{"compound": "mercury arsenide HgAs2", "space_group": "P63/mmc", "method": "r²SCAN", "mean atomic volume [Å3/atom]": 28.1}
{"compound": "Na2ZrCl6", "space_group": "R-3", "method": "r²SCAN+rVV10", "exfoliation energy [meV Å⁻²]": 9.7, "energy cost per atom of exfoliating a layer [meV per atom]": 43, "monolayer E_vac − E_VBM [eV]": 8.56, "electron affinity of an isolated layer [eV]": 4.26, "layer thickness z_max − z_min from atomic coordinates [Å]": 2.84}
{"compound": "Ni5Ir4Ga4", "space_group": "I4/m", "method": "r²SCAN", "mean atomic volume [Å3/atom]": 12.7}
{"compound": "ordered CdTe0.25Se0.75", "space_group": "R3m", "system": "at T = 300 K", "method": "r²SCAN+rVV10", "median heat-carrier MFP [nm]": 72, "median velocity of the phonons responsible for heat conduction [km s⁻¹]": 1.6, "median τ of heat-carrying phonons [ps]": 36}
{"compound": "francium nickel iodide FrNiI3", "space_group": "P63/mmc", "method": "r²SCAN+U+rVV10", "electron effective mass m_n* (density of states) [m_0]": 5.2, "CB effective density of states at 300 K [cm⁻³]": 3e+20, "separation between the lowest conduction band and the next one of the same spin [eV]": 0.00, "hole mass [m_0]": 1.3, "DOS effective mass m*_DOS (holes) [m_0]": 1.2, "effective DOS N_v (T = 300 K) [cm⁻³]": 3.2e+19}
{"compound": "Fd-3m MgCu2(111) on P63/mmc Mg(0001)", "method": "r²SCAN+rVV10", "ideal work of separation (W_sep) [J m⁻²]": 2.28, "minimum atom–atom distance between film and substrate [Å]": 2.50, "work function difference (film minus the substrate) [eV]": 0.704}
{"compound": "Br1 Cl5 Lu1 Rb3", "space_group": "P1", "method": "HSE06", "mean atomic volume [Å3/atom]": 36.3}
{"compound": "InAlAs (6.25% In)/Al0.6875Ga0.3125As0.9375P0.0625 on a (001) GaAs substrate", "method": "HSE06+SOC", "conduction band step from the first layer to the second layer [eV]": 0.126, "valence band step from the second layer to the first layer [eV]": -0.092, "computed E_g(first layer) [eV]": 1.923, "computed E_g(second layer) [eV]": 1.957}